Calculated properties

Crystal; Symmetry; Theory; Result
InAlAsSb; Pm; revPBE+D3(BJ); "unit cell volume 224.6 Å³; number of formula units Z 2; volume per atom 28.08 Å³"
Zn3Cd3TeS2Se3; P31m; Stillinger-Weber (force field); unit cell volume (12 atoms) 301.3 Å³
CdCl2; R-3m; vdW-DF3-opt2; "unit-cell volume (hexagonal axes) 221.9 Å³; number of atoms in the cell 9; volume per atom 24.66 Å³"
rock-salt SnS; Fm-3m; WC; volume of the unit cell (8 atoms) 190.1 Å³